Calculated properties

MnN3V5 (Cm); r2SCAN; unit-cell volume: 186.8 Å³; number of formula units Z: 2
SeO3 (selenium(VI) oxide) (P-42_1c); SevenNet-l3i5+D3(BJ) (machine-learned potential); unit-cell volume (32 atoms): 493.8 Å³
MnSe (manganese monoselenide) (P6_3/mmc); MACE-MPA-0 (machine-learned potential) (remark: not the ground state); unit-cell volume: 80.53 Å³; number of formula units Z: 2; volume per atom: 20.13 Å³
AlCuSeTe (Cc); PET-OMAD-S (machine-learned potential); unit-cell volume: 383.6 Å³; number of atoms in the cell: 16
CrB2 (chromium diboride) (R-3m); r2SCAN; unit-cell volume (hexagonal axes, 18 atoms): 139.5 Å³
BiHg2K12Te5 (R3m); r²SCAN+rVV10; unit-cell volume (hexagonal axes, Z = 6): 4987 Å³
Cd3SSeTe2Zn (Pmm2); MACE-MPA-0 (machine-learned potential); unit-cell volume: 244.0 Å³; number of formula units Z: 1
Al2C2TaZr3 (P3m1); CHGNet 0.3.0 (machine-learned potential); unit-cell volume (8 atoms): 132.1 Å³
Al4GaP5 (I-4); GFN1-xTB (tight binding); unit-cell volume: 432.5 Å³; number of atoms in the cell: 20; volume per atom: 21.63 Å³
GeMoV2 (Ama2); r2SCAN; unit-cell volume (Z = 4): 221.8 Å³
Ag2O4SiZn (Pc); PBEsol; unit-cell volume (Z = 2): 204.6 Å³; volume per atom: 12.79 Å³
Ba2SrLa3Ca6 (I4mm); PBEsol; unit-cell volume (Z = 2): 1020 Å³
GeHg2P4Sn (I-4); r²SCANh; unit-cell volume: 378.9 Å³; number of formula units Z: 2
As7SbSn6 (R-3); r2SCAN; unit-cell volume (hexagonal axes, 42 atoms): 1004 Å³
BaCr2Te4 (C2/m); r2SCAN; unit-cell volume (Z = 2): 462.8 Å³
Y3Cu2Ga9 (Immm); r2SCAN; unit-cell volume (28 atoms): 498.1 Å³; volume per atom: 17.79 Å³
HfO8Ti3 (P-4m2); PBEsol; unit-cell volume: 119.8 Å³; number of formula units Z: 1
CoNiSi2W2 (R-3m); r²SCAN+rVV10; unit-cell volume (hexagonal axes, Z = 3): 259.9 Å³
Au3Tm (Pmmn); r²SCAN0; unit-cell volume (8 atoms): 152.0 Å³
NbNi5 (P-1); PBEsol; unit-cell volume: 68.25 Å³; number of atoms in the cell: 6
Cu2S4Zn3 (P-4m2); r²SCAN+rVV10; unit-cell volume: 158.2 Å³; number of atoms in the cell: 9; volume per atom: 17.58 Å³
Y2ZrN2 (R-3m); HSE06+D3(BJ); unit-cell volume (hexagonal axes, Z = 3): 242.2 Å³; volume per atom: 16.15 Å³
Cd3O4Zn (Pmn2_1); HSE06; unit-cell volume: 241.4 Å³; number of atoms in the cell: 16
CoMn2Ni (Pmmm); PBE; unit-cell volume (4 atoms): 44.81 Å³
BaIr2Tl5 (Immm); r2SCAN; unit-cell volume (16 atoms): 419.5 Å³
CdCu2HfSe4 (I-42m); HSE06; unit-cell volume: 396.0 Å³; number of atoms in the cell: 16; volume per atom: 24.75 Å³
PbF2 (plumbous fluoride) (P6_3/mmc); PBE; unit-cell volume: 94.80 Å³; number of atoms in the cell: 6
TiMo2Ir (F-43m); MACE-MPA-0 (machine-learned potential); unit-cell volume (Z = 4): 245.1 Å³
Ba3Pt2In (P21/c); r2SCAN; unit-cell volume: 831.8 Å³; number of formula units Z: 4
CoNiCuAl3 (Amm2); r2SCAN; unit-cell volume (12 atoms): 147.7 Å³
CrN4Ti3 (C2/m); MACE-MPA-0 (machine-learned potential); unit-cell volume (16 atoms): 147.8 Å³; volume per atom: 9.237 Å³
Al2Co2Ti (I4/mmm); r2SCAN (remark: doubtful); unit-cell volume (10 atoms): 134.1 Å³